Calculated properties

With r2SCAN+rVV10, we obtain for a neutral F vacancy defect in K2NiF4-type MgRb₂F₄ an energy of a vacancy of the most electronegative element of 6.95 eV and a change of the net moment by a vacancy of 1 μB.